Simulation summary

compound & symmetry & functional & max. atomic moment [μ_B] & volume magnetization μ$_{0M}$ [T] & lowest energy among non-FM spin configurations, referenced to FM [meV per magnetic atom] \\
\hline
AgCrSnS$_{4}$ & #74 & r²SCAN & 2.77 & 0.00 & -17 \\